First-principles data

Calculations on Co$_{4}$ThLaB$_{4}$ (P4/mmm) (double counting: fixed, bands: r2scan, kelvin: 600) with r2SCAN+DMFT at 600 K with a fixed double counting, paramagnetic yield a DMFT gap in the paramagnetic phase of 0.0 eV, a DFT+DMFT mass enhancement factor of 1.11, a Sommerfeld coefficient γ per formula unit from DMFT of 7.4 mJ/(mol K²), a largest long-lived local moment along one axis in paramagnetic DMFT of 0.03 Bohr magnetons and a largest DMFT instantaneous local moment m$_{inst}$ along the spin quantisation axis of 1.39 Bohr magnetons. Calculations on Pd$_{5}$CoNb$_{2}$ (P$\bar{4}$m2) (double counting: fixed, bands: r2scan, kelvin: 600) with r2SCAN+DMFT at 600 K with a fixed double counting, paramagnetic yield a DMFT gap in the paramagnetic phase of 0.0 eV, a DFT+DMFT mass enhancement factor of 1.27, a Sommerfeld coefficient γ per formula unit from DMFT of 12.9 mJ/(mol K²), a largest long-lived local moment along one axis in paramagnetic DMFT of 0.32 Bohr magnetons and a largest DMFT instantaneous local moment m$_{inst}$ along the spin quantisation axis of 1.73 Bohr magnetons. Calculations on CoMn$_{3}$Sc$_{2}$ (Cmcm) (double counting: fixed, bands: pbesol, kelvin: 600) with PBEsol+DMFT at 600 K with a fixed double counting, paramagnetic yield a DMFT gap in the paramagnetic phase of 0.0 eV, a largest long-lived local moment along one axis in paramagnetic DMFT of 2.13 Bohr magnetons and a largest DMFT instantaneous local moment m$_{inst}$ along the spin quantisation axis of 2.83 Bohr magnetons. Calculations on Ta6Co7 (R-3m) (double counting: fixed, bands: pbesol, kelvin: 600) with PBEsol+DMFT at 600 K with a fixed double counting, paramagnetic yield a DMFT gap in the paramagnetic phase of 0.0 eV, a DFT+DMFT mass enhancement factor of 1.29, a Sommerfeld coefficient γ per formula unit from DMFT of 45.6 mJ/(mol K²), a largest long-lived local moment along one axis in paramagnetic DMFT of 0.38 Bohr magnetons and a largest DMFT instantaneous local moment m$_{inst}$ along the spin quantisation axis of 1.52 Bohr magnetons.